[r²SCAN, harmonic] MnRu3 (space group P63/mmc): ratio of the lowest phonon gap's upper edge to its lower (1 if there is no gap) by r2SCAN = 1, zero-point energy by r2SCAN = 34.6 meV per atom, vibrational entropy at 298 K by r2SCAN = 117.2 J/(mol K)
[r²SCAN, harmonic] Er4GaS2 (space group Cmcm, orthorhombic): ratio of the lowest phonon gap's upper edge to its lower (1 if there is no gap) by r2SCAN = 1.05, zero-point energy by r2SCAN = 29.1 meV per atom, vibrational entropy at 298 K by r2SCAN = 263.2 J/(mol K)
[r²SCAN+rVV10, harmonic] CsSr2As (space group R-3m, rhombohedral): ratio of the lowest phonon gap's upper edge to its lower (1 if there is no gap) by r2SCAN = 1.17, zero-point energy by r2SCAN = 16.0 meV per atom, vibrational entropy at 298 K by r2SCAN = 209.2 J/(mol K)
[r²SCAN, harmonic] Ti2C (space group Fd-3m, cubic): ratio of the lowest phonon gap's upper edge to its lower (1 if there is no gap) by r2SCAN = 1.58, zero-point energy by r2SCAN = 70.6 meV per atom, vibrational entropy at 298 K by r2SCAN = 50.4 J/(mol K)
[r²SCAN, harmonic] Ta4SiC2 (space group Cmcm, orthorhombic), element: Ta: ratio of the lowest phonon gap's upper edge to its lower (1 if there is no gap) by r2SCAN = 1.35, zero-point energy by r2SCAN = 57.7 meV per atom, vibrational entropy at 298 K by r2SCAN = 170.8 J/(mol K), mean frequency of Ta's vibrations by r2SCAN = 148 cm⁻¹, mean force constant of Ta by r2SCAN = 281 N/m, root-mean-square displacement of Ta along one axis at 0 K by r2SCAN = 0.0271 Å
[r²SCAN, harmonic] NaAgZn4Sc2O8 (space group R-3m, rhombohedral): ratio of the lowest phonon gap's upper edge to its lower (1 if there is no gap) by r2SCAN = 1, zero-point energy by r2SCAN = 59.3 meV per atom, vibrational entropy at 298 K by r2SCAN = 344 J/(mol K)
[r²SCAN+rVV10, harmonic] K2ZnO2 (space group Ibam): ratio of the lowest phonon gap's upper edge to its lower (1 if there is no gap) by r2SCAN = 1.08, zero-point energy by r2SCAN = 42.0 meV per atom, vibrational entropy at 298 K by r2SCAN = 146.5 J/(mol K)
[r²SCAN+rVV10, harmonic] Mg2PtAg (space group Fm-3m, cubic): ratio of the lowest phonon gap's upper edge to its lower (1 if there is no gap) by r2SCAN = 1.94, zero-point energy by r2SCAN = 31.6 meV per atom, vibrational entropy at 298 K by r2SCAN = 141.2 J/(mol K)